DFT-r2SCAN run on hexagonal HfZr₂ [P6̄2m] finished: unit cell volume (6 atoms) = 138.7 Å³
CHGNet 0.3.0 (machine-learned potential) run on rhombohedral La₂ZnCrO₆ [R3̄] finished: unit cell volume (hexagonal axes) = 366.8 Å³, number of atoms in the cell = 30, volume per atom = 12.22 Å³
DFT (LDA) run on tetragonal CrMoO₆ [P4/mmm] finished: unit cell volume (Z = 1) = 99.68 Å³
r2SCAN+rVV10 run on half-Heusler LiMgBi [F-43m] finished: unit cell volume = 306.1 Å³, number of atoms in the cell = 12, volume per atom = 25.51 Å³
PET-MAD-S 1.6 (machine-learned potential) run on Ba2Pt3Zn6 [P-62m] finished: volume of the unit cell = 232.8 Å³, number of formula units Z = 1
EAM (force field) run on triclinic Ti₂Mo₈AlNi [P1̄] finished: unit cell volume (Z = 1) = 188.5 Å³
DFT-r2SCAN run on tetragonal FeCoNi₂ [P4₂/mmc] finished: cell volume = 86.72 Å³, number of atoms in the cell = 8, volume per atom = 10.84 Å³
DFT-PBEsol run on orthorhombic Cu₃GeS₄ [Pmn2₁] finished: cell volume (16 atoms) = 281.6 Å³, volume per atom = 17.60 Å³
DFT-PBE run on tetragonal PbSrSn₂O₆ [P4mm] finished: unit-cell volume = 140.5 Å³, number of formula units Z = 1, volume per atom = 14.05 Å³
DFT-r2SCAN run on monoclinic La₃AlCrS₇ [P2₁] finished: unit cell volume = 1104 Å³, number of formula units Z = 4
DFT-r2SCAN run on hexagonal MoCu₅ [P6₃22] finished: cell volume V (12 atoms) = 148.1 Å³
PBE+D3(BJ) run on orthorhombic AlB₃As₄ [Imm2] finished: unit cell volume (Z = 2) = 304.5 Å³